* non-crystalline Si0.94Zr0.06O1.405N0.396: r²SCAN with HSE06's shift (remark: a learned potential made the glass) computed Tauc optical gap 4.708 eV, refractive index n at λ = 633 nm 1.619
* non-crystalline Ge33Sb20Se47: r²SCAN with HSE06's shift (remark: a learned potential made the glass; this method failed a lab check: Tauc gap, between like materials) computed Tauc optical gap 0.797 eV
* non-crystalline 44.7B2O3-37.4GeO2-17.9P2O5 (mol%): r²SCAN with HSE06's shift (remark: a learned potential made the glass) computed Tauc optical gap 5.936 eV, refractive index n at λ = 633 nm 1.531
* non-crystalline 90HfO2-10TiO2 (mol%): r²SCAN with HSE06's shift (remark: a learned potential made the glass) computed Tauc optical gap 4.316 eV, refractive index n at λ = 633 nm 2.117
* non-crystalline Si0.93Mg0.07O0.965N0.643: r²SCAN with HSE06's shift (remark: a learned potential made the glass) computed Tauc optical gap 5.119 eV, refractive index n at λ = 633 nm 1.702
* non-crystalline Ge32Te40Se28: r²SCAN with HSE06's shift (remark: a learned potential made the glass; this method failed a lab check: Tauc gap, between like materials) computed Tauc optical gap 0.809 eV
* non-crystalline 69.3HfO2-30.7Ta2O5 (mol%): r²SCAN with HSE06's shift (remark: a learned potential made the glass) computed Tauc optical gap 4.766 eV, refractive index n at λ = 633 nm 2.131
* non-crystalline 34.2Ta2O5-33.6BaO-22.8SiO2-9.4ZrO2 (mol%): r²SCAN with HSE06's shift (remark: a learned potential made the glass) computed Tauc optical gap 5.036 eV, refractive index n at λ = 633 nm 1.917